When Pd<sub>3</sub>CuZn (Cmcm) is calculated with r2SCAN, the Zn quadrupolar coupling magnitude is 0.863 MHz and the maximum zinc nuclear quadrupole resonance (NQR) frequency is 0.244 MHz.

We ran r2SCAN+U+rVV10 on Cr(SO4)2Cl (C2/m) and found that its shortest S–O distance is 1.43 Å, its shortest Cr–O distance is 1.92 Å and its shortest Cl–O distance is 2.87 Å.

When a-Al<sub>0.9</sub>Ta<sub>0.1</sub>O<sub>1.6</sub> deposited on InGaSb<sub>2</sub> is calculated with dielectric-dependent PBE0 (remark: a learned potential made the glass; this method failed its lab check), the calculated E<sub>g</sub> (insulator) is 7.155 eV.

When ordered Ba<sub>1.5</sub>Sr<sub>0.5</sub>SnS<sub>4</sub> (C2) is calculated with BEEF-vdW, the ΔE<sub>f</sub> is -1.56 eV atom⁻¹.